First-principles data

| Compound | Space group | Theory | Result |
|---|---|---|---|
| Tl3U3HfS8 | R-3m | r2SCAN+rVV10 | volume of the unit cell (hexagonal axes) 1230 Å³; number of formula units Z 3 |
| La3VO7 | Pnma | r2SCAN | conventional cell volume (44 atoms) 638.9 Å³; volume per atom 14.52 Å³ |